compound	symmetry	theory	remark	result
BaP4Te2	#62	r2SCAN+SOC	-	spin splitting of the valence band 0.00 meV; VB spin-splitting coefficient α 0.00 eV Å; CB spin splitting 0.00 meV; k-linear conduction-band spin-splitting coefficient 0.00 eV Å
Mn2Fe7Si3	#2	DFT-r2SCAN	-	theoretical density 6.88 g/cm^3; signed distance to the hull of all other phases (positive above) 78 meV atom⁻¹; cohesive energy per atom 4.60 eV per atom; D(E_F) 0.62 per eV per atom
hafnium aluminum titanium tantalum oxide glass (Hf0.31Al0.29Ti0.26Ta0.14O1.925)	-	r2SCAN with HSE06's shift	a learned potential made the glass	calculated optical band gap E_g from the Tauc plot 4.364 eV; refractive index at a wavelength of 633 nm 2.089
LaCo2Al	#166	DFT-r2SCAN	-	theoretical density 5.944 g/cm^3; mean distance to the closest neighbouring atom 2.519 Å; a-axis lattice constant 4.214 Å; c-axis length 15.46 Å; average of the 10 shortest interatomic distances from the Co site 2.770 Å
SrAl3CmO7	Cmm2	DFT-r2SCAN	-	Cm spin moment magnitude (with SOC) 6.23 Bohr magnetons
NiB(010) [Cmcm]/Ta5B6(010) [Cmmm] interface	-	r2SCAN+rVV10	-	minimum atom–atom distance between film and substrate 1.80 Å
Sc14MgZr	Amm2	DFT-r2SCAN	-	ΔH_f 0.1 eV per atom
NaCa11Sb6	#129	DFT-HSE06	-	calculated band-gap energy 0.0 eV